DFT results

| compound | space group | method | mean Bader basin volume V_Bader of Pd [Å^3] | mean Bader basin volume V_Bader of Pt [Å^3] | mean Bader basin volume V_Bader of B [Å^3] |
|---|---|---|---|---|---|
| PtPd3B | Immm, no. 71 | DFT (r2SCAN) | 15.5 | 17.1 | 5.4 |